{"formula": "Ag2 Cs2 K1 Rb1 Sb2", "sg": "Pm", "xc": "DFT (LDA)", "cell volume V (8 atoms) [Å³]": 279.1}
{"formula": "Ba1 Bi1 O6 Ta1", "sg": "P-6c2", "xc": "DFT-r2SCAN", "cell volume V [Å³]": 299.3, "number of formula units Z": 2}
{"formula": "Al4 Co3 Ru1", "sg": "Im-3m", "xc": "MS-B86bl", "cell volume V (16 atoms) [Å³]": 191.4}
{"formula": "Ca3 Mg3 Ni4 O12", "sg": "Cmmm", "xc": "SevenNet-l3i5 (machine-learned potential)", "unit-cell volume (Z = 2) [Å³]": 507.6, "volume per atom [Å³]": 11.54}
{"formula": "RuCoCu4Al6", "sg": "P2/m", "xc": "SevenNet-l3i5 (machine-learned potential)", "volume of the conventional unit cell (12 atoms) [Å³]": 165.7, "volume per atom [Å³]": 13.81}
{"formula": "As3 Ca2 Mn1 Ni4", "sg": "P-4m2", "xc": "DFT-r2SCAN", "cell volume [Å³]": 159.5, "number of atoms in the cell": 10}
{"formula": "Cu3 S2", "sg": "R32", "xc": "DFT-r2SCAN", "unit-cell volume (hexagonal axes, Z = 3) [Å³]": 226.8}
{"formula": "Co1 Ge2 Ni1", "sg": "Pmn21", "xc": "DFT-PBE", "unit cell volume (Z = 2) [Å³]": 107.8}
{"formula": "Cr1 N1", "sg": "P-6m2", "xc": "AM05", "volume of the unit cell [Å³]": 15.61, "number of atoms in the cell": 2}
{"formula": "Hf1 Pt2 Zr1", "sg": "P4mm", "xc": "r2SCAN+SOC", "unit cell volume (4 atoms) [Å³]": 76.33}
{"formula": "TiO2(B)", "sg": "C2/m", "xc": "SevenNet-0 (machine-learned potential)", "volume of the conventional unit cell [Å³]": 293.3, "number of atoms in the cell": 24}
{"formula": "Ca3 N3 Si1", "sg": "R-3", "xc": "DFT-r2SCAN", "unit cell volume (hexagonal axes) [Å³]": 643.4, "number of atoms in the cell": 42}
{"formula": "Ca3 Sr4 Zn1", "sg": "P4/mmm", "xc": "DFT-r2SCAN", "unit cell volume (8 atoms) [Å³]": 353.0}
{"formula": "Fe3Zn4", "sg": "I4/mmm", "xc": "DFT-r2SCAN", "conventional cell volume [Å³]": 182.4, "number of atoms in the cell": 14}
{"formula": "Ac4 O12 Ti3", "sg": "R-3", "xc": "DFT-r2SCAN", "cell volume V (hexagonal axes, 57 atoms) [Å³]": 739.9}
{"formula": "C4 Ti2 V1 Zr1", "sg": "Pmmm", "xc": "PET-MAD-S 1.6 (machine-learned potential)", "unit cell volume [Å³]": 85.11, "number of atoms in the cell": 8}
{"formula": "CdSb", "sg": "Pbca", "xc": "PET-OMat-S (machine-learned potential)", "cell volume V (Z = 8) [Å³]": 483.6}
{"formula": "LiGeO2", "sg": "Pccn", "xc": "DFT-r2SCAN", "cell volume V [Å³]": 399.4, "number of atoms in the cell": 32}
{"formula": "CoPt5GeSi5", "sg": "Pm", "xc": "PET-OMat-S (machine-learned potential)", "unit cell volume [Å³]": 174.2, "number of formula units Z": 1, "volume per atom [Å³]": 14.52}
{"formula": "Hf2NbSi", "sg": "P4/mmm", "xc": "DFT-PBEsol", "unit cell volume (4 atoms) [Å³]": 71.92}
{"formula": "Pt2 Te3", "sg": "R-3m", "xc": "optB86b-vdW", "unit cell volume (hexagonal axes, Z = 6) [Å³]": 779.1}
{"formula": "B2 Co2 Fe1 Ni1", "sg": "Cm", "xc": "LAK", "remark": "doubtful", "unit cell volume (12 atoms) [Å³]": 110.6}
{"formula": "Co1 I4 Sr1", "sg": "I41/amd", "xc": "r2SCAN+U+rVV10", "cell volume V (24 atoms) [Å³]": 1009, "volume per atom [Å³]": 42.04}
{"formula": "rock-salt GeSe", "sg": "Fm-3m", "xc": "DFT-r2SCAN", "unit cell volume [Å³]": 177.2, "number of formula units Z": 4}